First-principles data

Cu4Mg2Sr [I4/mcm, no. 140] | r2SCAN (remark: metallic, and in good metals electrons carry most of the heat) | Pugh ratio (K/G) 2.87 | longitudinal sound velocity vL 3.96 km/s | S-wave velocity VS 1.93 km/s | Debye velocity 2.17 km/s | Debye characteristic temperature 244 K | theoretical minimum κL 0.62 W/m-K
NaCl-type CsF | PBEsol | hole effective mass (harmonic mean over directions) 1.819 m_e
Cu4Na3S4 [Pbam, no. 55] | r2SCAN | occupation n_3d per Cu atom 9.7 | DOS-weighted average of E − EF over occupied Cu 3d states -2.35 eV | occupation n_3p per S atom 5.1 | DOS-weighted average of E − EF over occupied S 3p states -3.26 eV
C13H7ClF3NO2S [P-1, no. 2] | r²SCAN+rVV10 | Bader volume averaged over C sites 9.6 Å3 | Bader volume averaged over H sites 6.1 Å3 | Bader volume averaged over O sites 15.7 Å3 | Bader volume averaged over N sites 6.8 Å3 | Bader volume averaged over S sites 23.3 Å3 | Bader volume averaged over Cl sites 31.2 Å3
FeHf6Sb2 [P-62m, no. 189], 121Sb Mössbauer parameters | r2SCAN | Sb Mössbauer shift δ (w.r.t. InSb) 2.36 mm/s | electric quadrupole interaction parameter eQV_zz for antimony 0.90 mm/s | principal component of the electric field gradient at the antimony site -2.05 ×10²¹ V/m²
AlHgAgTe3 [Cm, no. 8] | HSE06 | computed electronic band gap 0.91 eV
CuRh2Ge [Fm-3m, no. 225] | r2SCAN | min. optical phonon freq. at Γ (imag. as negative) 178.0 cm-1
Gd2O5C [Cmcm, no. 63] | r²SCAN shifted to the HSE06 gap | RI (long-wavelength limit) 1.87 | optical permittivity ε_opt 3.50 | optical constant n at 589 nm 1.89 | Δn (long-wavelength limit) 0.088 | optical anisotropy Δn (589 nm) 0.093 | Abbe no. 51
Sn2Pt7MgP2 [I4/mmm, no. 139] | r2SCAN | mean atoms-in-molecules (AIM) charge on Mg 1.67 e | mean atoms-in-molecules (AIM) charge on Pt -0.57 e | mean atoms-in-molecules (AIM) charge on Sn 0.83 e | mean atoms-in-molecules (AIM) charge on P 0.34 e
Ti2Sc2PN3 [P6_3/mmc, no. 194] | PBEsol | density 4.69 g cm⁻³ | decomposition energy (negative if stable) 74 meV/atom | density of states at the Fermi level 0.43 per eV per atom
rhombohedral BiI3 | optB88-vdW | formation enthalpy -0.46 eV per atom; vs measured: formation enthalpy = -150 kJ/mol (298 K)
AuMnSi2 [Pmm2, no. 25] | r2SCAN (remark: the magnetic order is undecided) | net magnetic moment μ 0.21 Bohr magnetons per atom
In5KI6 [C2/m, no. 12] | r²SCAN+rVV10 | mean atomic volume 41.3 Å^3/atom
Rb3CmO4 [P2/c, no. 13] | r2SCAN | occupation n_4p per Rb atom 5.9 | DOS-weighted average of E − E_VBM over occupied Rb 4p states -10.72 eV | number of electrons in occupied 6d states per curium atom 1.5 | ε_6d − E_VBM (Cm, occupied states) -2.84 eV | number of electrons in occupied 5f states per curium atom 6.8 | ε_5f − E_VBM (Cm, occupied states) -2.16 eV
Ti3Y4O12 [P-1, no. 2] | r2SCAN | elastic stiffness constant C24 3.9 GPa | elastic stiffness constant C25 8.4 GPa | elastic stiffness constant C26 -7.1 GPa | elastic stiffness constant C34 -5.8 GPa | elastic stiffness constant C35 5.0 GPa | elastic stiffness constant C36 -1.1 GPa
Cr2BiGdO8 [Imm2, no. 44] | r²SCAN+U shifted to the HSE06 gap | refractive index na at 589 nm 2.60 | nb(589 nm) 2.75 | c-axis refractive index at 589 nm 2.56
Ca2Zn3S4Te [R3m] | HSE06 | computed min. direct gap 1.117 eV
Sn2AlBa8 [C2/m, no. 12], 119Sn Mössbauer parameters | r2SCAN | δIS (Sn, rel. to CaSnO3 or SnO2) 1.94 mm/s
Cu5Mg13Y5 [Cmcm, no. 63] | r2SCAN | mean atoms-in-molecules (AIM) charge on Y 1.45 e | mean atoms-in-molecules (AIM) charge on Mg 0.63 e | mean atoms-in-molecules (AIM) charge on Cu -3.10 e
NiY2BaO5 [Immm, no. 71] | r2SCAN | compression modulus 146 GPa
ZrCrPt6 [P4/mmm] | r2SCAN | magnitude of CQ(Cr) 7.40 MHz | highest ν_NQR(Cr) 3.70 MHz
C14H10AgN5O3S2 [P2/c, no. 13] | HSE06 | computed Eg^dir 3.11 eV | computed band gap with SOC 2.85 eV
Y2Se3 [Fddd, no. 70], Li_i, in the growth that favours it most | r²SCAN+rVV10 with HSE06 band edges | formation energy for EF in the middle of the band gap -1.05 eV
pseudobrookite TiFe2O5 | r²SCAN+U | computed electronic band gap 2.59 eV; vs measured: band gap = 2.2 eV
4H-SiC(000-1)/Ti3AlC2 interface | r2SCAN | interfacial energy σ -1.77 J/m²
Co2RaN2 [I4/mcm, no. 140] | r2SCAN | Fermi-level DOS including spin-orbit effects 0.21 per eV per atom
Zr2Mg [C2/m, no. 12] | r2SCAN | shortest Mg–Mg bond length 3.06 Å | shortest Zr–Zr bond length 3.07 Å
Zn2Au2Pd [R-3m, no. 166], -0.5% biaxial strain in the (0001) plane | HSE06 | min. optical phonon freq. at Γ (imag. as negative) 94.56 cm-1
ZnBaSi [C2/m, no. 12] | r2SCAN | computed electronic band gap 0.00 eV
ZnPt3Sr2 [P6_3/mmc, no. 194] | r2SCAN | absorptive part ε2 of the interband dielectric function averaged from 800 to 2500 nm 34
AlMnY3S7 [P6_3, no. 173] | r2SCAN | average on-site plus induced spin moment μs per Mn 4.91 Bohr magnetons
Rh2O3(II)-type In2O3, +4.5% biaxial strain in the (001) plane | MACE-MPA-0 (machine-learned potential) | strain-induced change in total energy 39.40 meV/atom | mean in-plane stress σ∥ (positive = tensile) 10.34 GPa